Calculated properties

At the DFT-r2SCAN level, Dy2TiO5 (dysprosium titanium oxide) in Pnma shows a nearest-neighbour Ti–O distance of 1.77 Å and a nearest-neighbour Dy–O distance of 2.27 Å.
At the DFT-r2SCAN level, Mg2MoRh5B2 (magnesium molybdenum rhodium boride) in P4/mbm shows a formation energy from the elements of -0.47 eV/atom.
At the r2SCAN+rVV10 level, Cs2NaGdI6 (cesium sodium gadolinium iodide) in Fm-3m shows a fully spin-polarised energy range at the top of the valence band of 0.01 eV and an onset of opposite-spin states above the bottom of the conduction band of 0.71 eV.
At the r2SCAN+rVV10 level, SrSb2 in Pnma shows an imaginary dielectric function ε_2 (interband only) at 3 eV of 19 and an imaginary dielectric function ε_2 (interband only) at 5 eV of 6.6.
At the r2SCAN+D4 level, Ba2NF in R-3m (under 8 GPa pressure) (remark: doubtful) shows a static dielectric constant of 64.0.
At the AM05 level, intermetallic VIr2Zn in P4/mmm (-1% isotropic strain within the (001) plane) shows a theoretical band gap of 0.00 eV.
At the r2SCAN+rVV10 level, Rb3Np2PuTe6 in P-31m shows a theoretical minimum direct band gap of 0.69 eV and a bandgap calculated with spin–orbit coupling (SOC) of 0.65 eV.
According to DFT-r2SCAN, SrNi2Cu in R-3m has a R(450 nm) of 50 %, a R(550 nm) of 54 %, a R(633 nm) of 53 % and a R(650 nm) of 53 %.
According to DFT-r2SCAN, Cd2TeSSe4 in C2/m (superlattice period 2 + 2) has a crystallographic density D_x of 5.858 g/cm^3, a mean distance to the closest neighbouring atom of 2.652 Å, a unit-cell edge length a of 7.553 Å, a cell parameter along the b axis of 3.846 Å, a c of 27.34 Å and a β (conventional cell) of 90.97 degrees.
According to DFT-r2SCAN, intermetallic SrLaY2Ru in P4/mmm has an electric field gradient V_zz at Sr of -0.70 ×10²¹ V/m², a η_Q(Sr) of 0.00, an absolute value of the nuclear quadrupole coupling constant of strontium of 5.13 MHz, a highest ν_NQR(Sr) of 0.856 MHz, an electric field gradient V_zz at La of -2.85 ×10²¹ V/m² and a η_Q(La) of 0.00.
According to DFT-r2SCAN, the C-C pair (CO–CO) in monoclinic ZrO2 in P21/c (remark: a level of C_O–C_O may be missing) has a lowest total energy found for defects 3.66 Å apart minus that of the nearest pair in the -4 charge state of -0.18 eV and a lowest total energy found for defects 3.88 Å apart minus that of the nearest pair in the -4 charge state of -0.23 eV.
According to DFT-r2SCAN, Ca2CuFeO3Se in P4/nmm has a rigidity modulus of 51.3 GPa, a modulus of elasticity in tension of 132 GPa, a transverse contraction ratio of 0.29, a crystallographic density D_x of 4.81 g/cm^3, a K of 102 GPa and a universal anisotropic index of 0.15.